Calculated properties

According to r²SCAN+rVV10 shifted to the HSE06 gap, C17H19NO3 [P21] has a direct-transition absorption onset at α = 1 × 10⁴ cm⁻¹ of 3.13 eV, a computed absorption onset relative to the band gap of 0.02 eV, a direct-transition absorption onset at α = 10 × 10⁴ cm⁻¹ of 3.13 eV, an α_direct at λ = 589 nm of 0.00 per μm and an ideal PCE at 0.5 μm absorber thickness (direct transitions only) of 1.6 %.